Computed values

Crystal  Symmetry  Theory  Total magnetic moment [μB/formula unit]
intermetallic U3Au3Sn4  I-43d, no. 220  DFT-r2SCAN  0.00
Sr8(CN2)Te7  R-3m  r2SCAN+rVV10  0.00